Simulation summary

compound & symmetry & theory & remark & result \\
\hline
TiTa₃Zr₂N₆ & R32 & HSE & - & conventional cell volume (hexagonal axes) 386.2 Å³; number of formula units Z 3 \\
Zr₃Al₃N & Fd3̄m & HSE & - & conventional cell volume 1835 Å³; number of atoms in the cell 112; volume per atom 16.38 Å³ \\
HgZnTe₂ & P4̄m2 & MACE-MPA-0 (machine-learned potential) & - & conventional cell volume 266.1 Å³; number of formula units Z 2; volume per atom 33.26 Å³ \\
K₂B₆H₆ & Fm3̄m & r²SCAN & - & conventional cell volume (Z = 4) 677.6 Å³ \\
RhPtSn₂ & P3̄m1 & r²SCAN & - & conventional cell volume (Z = 1) 78.56 Å³ \\
AlGa2B3N3P3 & P-62m & PBE+D3(BJ) & - & conventional cell volume (12 atoms) 175.3 Å³ \\
zinc blende SiC & - & r2SCAN+rVV10 & - & conventional cell volume 82.40 Å³; number of formula units Z 4; volume per atom 10.30 Å³ \\
Zr₅Os₄Cu & P4/nmm & r²SCAN & - & conventional cell volume 350.2 Å³; number of formula units Z 2 \\
GaSBr & C2/m & HSE06+D3 & - & conventional cell volume (Z = 4) 331.9 Å³ \\
Sc₄IrPt₂Zn & R3̄m & HSE & - & conventional cell volume (hexagonal axes, Z = 3) 422.5 Å³ \\
LiPd₂Sn & Fm3̄m & GGA-PBEsol & - & conventional cell volume 244.5 Å³; number of atoms in the cell 16 \\
TaNb₂VC₄ & P3m1 & GGA-PBEsol & - & conventional cell volume 96.40 Å³; number of formula units Z 1 \\
Pt7Pd2 & P-62m & EAM (force field) & - & conventional cell volume 137.0 Å³; number of formula units Z 1 \\
LaNi₂SbN & Cmcm & r2SCAN+rVV10 & - & conventional cell volume (20 atoms) 322.1 Å³ \\
BaSrTi₂O₆ & Fm3̄m & GGA-PBE & - & conventional cell volume (40 atoms) 510.7 Å³ \\
CoFeSe4 & P21/c & r²SCAN & - & conventional cell volume 198.5 Å³; number of atoms in the cell 12; volume per atom 16.54 Å³ \\
BaSnBiTaO6 & Cm & r²SCAN & - & conventional cell volume 324.3 Å³; number of formula units Z 2 \\
ZrTiO₄ & Pc & CHGNet 0.3.0 (machine-learned potential) & - & conventional cell volume (12 atoms) 136.6 Å³; volume per atom 11.38 Å³ \\
NaCu2Ge2 & I4/mmm & r²SCAN & - & conventional cell volume 170.7 Å³; number of atoms in the cell 10; volume per atom 17.07 Å³ \\
ScTaPt₄ & C2/m & r²SCAN & - & conventional cell volume 193.9 Å³; number of formula units Z 2 \\
Rb₈In₂₇Sb₁₉ & C2 & r2SCAN+rVV10 & - & conventional cell volume (108 atoms) 3729 Å³; volume per atom 34.53 Å³ \\
Sc2TeS2 & Fdd2 & r²SCAN & - & conventional cell volume 1926 Å³; number of formula units Z 16 \\
Pb₂MgN₆C₆O₆ & R3̄ & GGA-PBEsol & doubtful: the cell isn't fully relaxed & conventional cell volume (hexagonal axes) 676.1 Å³; number of atoms in the cell 63 \\
ZrTiMo4N6 & P-3m1 & SevenNet-0 (machine-learned potential) & - & conventional cell volume 126.7 Å³; number of atoms in the cell 12; volume per atom 10.56 Å³ \\
CsYW₂O₈ & P3̄m1 & PET-MAD-S 1.6 (machine-learned potential) & - & conventional cell volume (12 atoms) 257.0 Å³; volume per atom 21.42 Å³ \\
Cu₆Ge & R3̄m & MACE-MPA-0 (machine-learned potential) & - & conventional cell volume (hexagonal axes, 21 atoms) 263.7 Å³ \\
Ni3Sn-type Ti₃In & - & r²SCAN & - & conventional cell volume 144.0 Å³; number of formula units Z 2 \\
hexagonal RhB & - & r²SCAN & - & conventional cell volume 40.40 Å³; number of formula units Z 2 \\
Co7Ni2 & P-31m & r²SCAN & - & conventional cell volume 96.21 Å³; number of formula units Z 1 \\
CrCoPt₂ & P4/mmm & GGA-PBEsol & doubtful & conventional cell volume (Z = 1) 52.86 Å³; volume per atom 13.21 Å³ \\
ScZnAlO₄ & Imma & DFT-LDA & - & conventional cell volume (Z = 4) 289.3 Å³; volume per atom 10.33 Å³ \\
ZnBi₂O₆ & P3̄1m & SevenNet-0 (machine-learned potential) & - & conventional cell volume 120.4 Å³; number of atoms in the cell 9 \\